At the HSE06 level, Cs₃InF₄ in R3m shows a volume of the unit cell (hexagonal axes, 24 atoms) of 655.9 Å³ and a volume per atom of 27.33 Å³.
At the MACE-MPA-0 (machine-learned potential) level, Ca5MnSe6 in C2/m shows a unit cell volume (24 atoms) of 615.5 Å³.
According to HSE06, lanthanum dititanate in Cmc2₁ has a unit cell volume of 555.7 Å³ and a number of atoms in the cell of 44.
At the PET-OMAD-S (machine-learned potential) level, CdHg2S2Se in Cmc21 shows a conventional cell volume (24 atoms) of 628.9 Å³ and a volume per atom of 26.20 Å³.
According to LDA, Pb4SiIBr3 in P-43m has a unit cell volume (Z = 1) of 340.9 Å³.
According to PET-OMat-S (machine-learned potential), BeZn₃SeTe₃ in Pmm2 has a cell volume V of 209.4 Å³, a number of formula units Z of 1 and a volume per atom of 26.18 Å³.
According to PBEsol, orthorhombic lead bromide has a volume of the conventional unit cell (12 atoms) of 357.6 Å³.
At the PBEsol+D3(BJ) level, ZnGa₂SSe₃ in P1 shows a volume of the conventional unit cell (Z = 1) of 152.5 Å³ and a volume per atom of 21.78 Å³.
According to GFN1-xTB (tight binding), SiGe₇ in P-43m has a conventional cell volume (8 atoms) of 192.0 Å³.
According to r2SCAN, Sc₄Hf₃O₁₂ in P1 has a unit-cell volume (19 atoms) of 219.3 Å³ and a volume per atom of 11.54 Å³.
According to PBE, chalcopyrite-type LiPN₂ has a unit cell volume of 153.6 Å³ and a number of formula units Z of 4.
At the r2SCAN level, V₃CrP₄ in P-6m2 shows a cell volume (Z = 1) of 104.3 Å³.